Simulation summary

Ni1 Si1 Ti1 in F-43m
functional: GGA-PBEsol
softest optical mode frequency at q = 0 (negative if unstable): 304.1 cm^-1
directionally averaged linear coefficient of thermal expansion (CTE) at room temperature: 7.121 ppm/K
Grüneisen parameter at room temperature: 1.428
isobaric heat capacity C$_p$ at room temperature: 65.16 J/(mol K)
entropy at 298.15 K: 63.96 J/(mol K)

matlockite-type BaFI
functional: GGA-PBEsol
softest optical mode frequency at q = 0 (negative if unstable): 65.98 cm^-1
directionally averaged linear coefficient of thermal expansion (CTE) at room temperature: 25.18 ppm/K
Grüneisen parameter at room temperature: 1.699
isobaric heat capacity C$_p$ at room temperature: 74.91 J/(mol K)
entropy at 298.15 K: 127.35 J/(mol K)

Ag1 O3 Ra2 in C2/m
functional: r2SCAN, harmonic, at constant volume
isochoric heat capacity at 298 K from r2SCAN harmonic lattice dynamics: 135.6 J/(mol K)

HoPd2Pb in Fm-3m
functional: r2SCAN, harmonic, at constant volume
isochoric heat capacity at 298 K from r2SCAN harmonic lattice dynamics: 98.4 J/(mol K)

Mn1 O1 P1 Th1 in P4/nmm
functional: PET-OMat, harmonic (on a structure that the potential relaxed and DFT didn't)
upper-to-lower edge frequency ratio of the lowest phonon band gap (machine-learning potential, 1 if no gap): 1.08
zero-point energy from a machine-learned potential: 46.8 meV/atom
MLIP vibrational entropy S$_{vib}$ at 298 K: 102.8 J/(mol K)
harmonic heat capacity at 298 K by a learned potential: 86.4 J/(mol K)

RuOsB2 in P-6m2, element: Ru
functional: PBEsol, harmonic, at constant volume
harmonic C$_v$(298 K) from PBEsol: 72.8 J/(mol K)

H8 Y2 Zr1 in R-3m
functional: a learned potential, harmonic, at constant volume, on a structure that the potential relaxed and DFT didn't
harmonic heat capacity at 298 K by a learned potential: 111 J/(mol K)

WRuN in P4/nmm
functional: PET-OMAD-S (machine-learned potential)
softest optical mode frequency at q = 0 (negative if unstable): 71.96 cm^-1
directionally averaged linear coefficient of thermal expansion (CTE) at room temperature: 5.199 ppm/K
Grüneisen parameter at room temperature: 1.740
isobaric heat capacity C$_p$ at room temperature: 59.94 J/(mol K)
entropy at 298.15 K: 69.54 J/(mol K)

L12 LaTl$_3$
functional: GGA-PBEsol
softest optical mode frequency at q = 0 (negative if unstable): 58.28 cm^-1
directionally averaged linear coefficient of thermal expansion (CTE) at room temperature: 18.94 ppm/K
Grüneisen parameter at room temperature: 2.044
isobaric heat capacity C$_p$ at room temperature: 103.80 J/(mol K)
entropy at 298.15 K: 217.12 J/(mol K)

LuCuS2 in P3m1
functional: PET-OMAD-S (machine-learned potential)
softest optical mode frequency at q = 0 (negative if unstable): 75.17 cm^-1
directionally averaged linear coefficient of thermal expansion (CTE) at room temperature: 7.597 ppm/K
basal-plane linear expansion coefficient α$_⊥$ at room temperature: 18.19 ppm/K
α$_c$ at room temperature: -13.60 ppm/K
Grüneisen parameter at room temperature: 0.880
isobaric heat capacity C$_p$ at room temperature: 93.44 J/(mol K)

RbAgSe4 in P212121
functional: r2SCAN+rVV10, harmonic, at constant volume
isochoric heat capacity at 298 K from r2SCAN harmonic lattice dynamics: 144.6 J/(mol K)

Ag2 Ga1 In1 S4 in I-4, element: Ag
functional: a learned potential, harmonic, at constant volume, on a structure that the potential relaxed and DFT didn't
harmonic heat capacity at 298 K by a learned potential: 181.6 J/(mol K)